Within DFT-r2SCAN, Ba₃Cr₂S₆ (barium chromium sulfide) in No. 139 is found to have a V/N of 25.3 A^3/atom.

Within rVV10, an atomically thin sheet of WMo₃ReS₁₀ (tungsten molybdenum rhenium sulfide) in No. 8 (2 layers) is found to have a work function Φ of 4.37 eV.